First-principles data

cubic MoSI (space group F4̄3m, No. 216) by DFT (r2SCAN) -> mean phonon frequency (Mo) 229 cm-1, mean phonon frequency (S) 314 cm-1, mean phonon frequency (I) 107 cm-1